According to r²SCAN+rVV10, C11H11F3N2O3S (P-1) has an electron DOS mass mde of 7.4 m₀, an effective density of states in the conduction band at room temperature of 5.1e+20 per cm³, an energy distance from the lowest conduction band to the next of 0.22 eV, a hole effective mass mh* of 31 m₀, a valence band DOS mass of 17 m₀ and an effective density of states in the valence band at room temperature of 1.8e+21 per cm³.